First-principles data

r2SCAN+SOC predicts that W₂Co₂₁B₆ (Fm-3m) has an orbital moments (spins along a, W) of 0.011 μB.

r2SCAN+SOC gives Cr2IrB2 (Immm) an orbital moments (spins along a, Cr) of 0.054 μB, an orbital moments (spins along a, B) of -0.001 μB, an orbital moments (spins along b, Ir) of -0.012 μB and an orbital moments (spins along b, B) of -0.004 μB.

r2SCAN+SOC predicts that VCoGa (P-62m) has an orbital moments (spins along c, V) of -0.011 μB and an orbital moments (spins along a, V) of -0.008 μB.

r2SCAN+SOC gives gadolinium calcium oxoborate (Cm) an orbital moments (spins along [−0.06 1 −0.07], Gd) of 0.012 μB and an orbital moments (spins along [1 0.02 0.90], Gd) of 0.012 μB.

r2SCAN+SOC predicts that CoNi₂InN (P4/mmm) has an orbital moments (spins along c, Co) of 0.056 μB, an orbital moments (spins along c, Ni) of -0.006 μB, an orbital moments (spins along c, N) of 0.001 μB, an orbital moments (spins along a, Ni) of -0.001 μB and an orbital moments (spins along a, N) of 0.004 μB.

r2SCAN+SOC gives SrMnHfN3 (P21/m) an orbital moments (spins along [1 0 −0.30], Mn) of -0.011 μB.

r2SCAN+SOC predicts that La₂Co₂In (Cmmm) has an orbital moments (spins along a, Co) of 0.075 μB and an orbital moments (spins along c, Co) of 0.069 μB.

r2SCAN+SOC predicts that CoPt₄ (R-3m) has an orbital moments (spins along c, Co) of 0.102 μB.